Formula; Symmetry; System; Theory; Remark; Result
LaPt2Ge; Pnma; -; DFT-r2SCAN; -; "energy above the convex hull 37 meV per atom; cohesive energy 5.85 eV atom⁻¹; electronic DOS g(EF) 0.26 per eV per atom; band-structure Sommerfeld coefficient γ_band 2.44 mJ/(mol K²); volumetric mass density 12.51 g cm⁻³; formation energy per atom including spin-orbit coupling -1.026 eV atom⁻¹"
NaNi(SO4)F·2H2O; P2_1/m; -; r²SCAN+U; -; "molar heat capacity at constant volume at 50 K 36 J/(mol K); molar heat capacity at constant volume at 100 K 91 J/(mol K); molar heat capacity at constant volume at 200 K 162 J/(mol K); molar heat capacity at constant volume at 298 K 206 J/(mol K); molar heat capacity at constant volume at 600 K 270 J/(mol K); molar heat capacity at constant volume at 1000 K 301 J/(mol K)"
Y5TeSe5; C2/m; -; r²SCAN+rVV10; -; "energy above the convex hull 59 meV per atom; cohesive energy 5.45 eV atom⁻¹; electronic DOS g(EF) 0.34 per eV per atom; band-structure Sommerfeld coefficient γ_band 8.8 mJ/(mol K²); volumetric mass density 5.49 g cm⁻³; formation energy per atom including spin-orbit coupling -2.018 eV atom⁻¹"
C24H20BRb; I-42m; -; r²SCAN+rVV10; -; "S_vib at 50 K 60 J/(mol K); S_vib at 100 K 147 J/(mol K); S_vib at 200 K 290 J/(mol K); S_vib at 298 K 419 J/(mol K); S_vib at 600 K 791 J/(mol K); S_vib at 1000 K 1196 J/(mol K)"
La5Sb2As2; Cmce; -; r²SCAN+rVV10; -; "energy above the convex hull 88 meV per atom; cohesive energy 5.08 eV atom⁻¹; electronic DOS g(EF) 0.89 per eV per atom; band-structure Sommerfeld coefficient γ_band 18.99 mJ/(mol K²); volumetric mass density 6.55 g cm⁻³; formation energy per atom including spin-orbit coupling -1.433 eV atom⁻¹"
SrCoOSe; P6_3mc; -; DFT-r2SCAN; -; "S_vib at 50 K 13.2 J/(mol K); S_vib at 100 K 41.6 J/(mol K); S_vib at 200 K 89.6 J/(mol K); S_vib at 298 K 123.6 J/(mol K); S_vib at 600 K 189.6 J/(mol K); S_vib at 1000 K 239.6 J/(mol K)"
NbPt6Ag; P4/mmm; -; DFT-r2SCAN; -; "energy above the convex hull 0.0 meV per atom; cohesive energy 5.85 eV atom⁻¹; electronic DOS g(EF) 0.77 per eV per atom; band-structure Sommerfeld coefficient γ_band 14.40 mJ/(mol K²); volumetric mass density 18.22 g cm⁻³; formation energy per atom including spin-orbit coupling -0.405 eV atom⁻¹"
LaSn; Cmcm; -; DFT-r2SCAN; -; "S_vib at 50 K 14.6 J/(mol K); S_vib at 100 K 39.2 J/(mol K); S_vib at 200 K 70.6 J/(mol K); S_vib at 298 K 89.8 J/(mol K); S_vib at 600 K 124.4 J/(mol K); S_vib at 1000 K 149.8 J/(mol K)"
AuSn with In on 3 of 10 Sn sites; -; -; DFT-r2SCAN; -; "relative volume change upon formation from the pure elements 1.37 %; enthalpy of formation -0.2277 eV/atom; signed distance to the convex hull of competing phases (negative if stable) -0.0171 eV/atom"
La2NiCuAs2; P-6m2; -; PBEsol+DMFT; -; γ 13.422 mJ/(mol K²)
AcRuIrGe2; I-4m2; -; DFT-r2SCAN; -; "energy above the convex hull 0.0 meV per atom; cohesive energy 5.72 eV atom⁻¹; electronic DOS g(EF) 0.44 per eV per atom; band-structure Sommerfeld coefficient γ_band 5.15 mJ/(mol K²); volumetric mass density 11.18 g cm⁻³; formation energy per atom including spin-orbit coupling -0.772 eV atom⁻¹"
Au5Zn; Cmmm; -; DFT-r2SCAN; -; "energy above the convex hull 10 meV per atom; cohesive energy 3.19 eV atom⁻¹; electronic DOS g(EF) 0.30 per eV per atom; band-structure Sommerfeld coefficient γ_band 4.20 mJ/(mol K²); volumetric mass density 17.12 g cm⁻³; formation energy per atom including spin-orbit coupling -0.094 eV atom⁻¹"
CaV2Ir2; I4/mmm; -; DFT-r2SCAN; -; "energy above the convex hull 42 meV per atom; cohesive energy 5.64 eV atom⁻¹; electronic DOS g(EF) 0.57 per eV per atom; band-structure Sommerfeld coefficient γ_band 6.75 mJ/(mol K²); volumetric mass density 9.61 g cm⁻³; formation energy per atom including spin-orbit coupling -0.507 eV atom⁻¹"
Ta4Rh; I4/m; -3% biaxial strain in the (001) plane; PBEsol+DMFT; -; γ 8.215 mJ/(mol K²)
B45N23Si32 glass (2.459 g/cm3); -; -; r²SCAN+rVV10; "a learned potential made the glass; the alloy has partly unmixed"; "vibrational entropy at room temperature 1.37 k_B per atom; energy of zero-point motion 108 meV per atom"
ScGe6Te2; R-3m; -; r²SCAN+rVV10, harmonic; -; "ω_upper/ω_lower of the lowest phonon gap (r2SCAN, 1 if none) 1; zero-point energy (r2SCAN) 31.5 meV per atom; S_vib(298 K, r2SCAN) 312.3 J/(mol K)"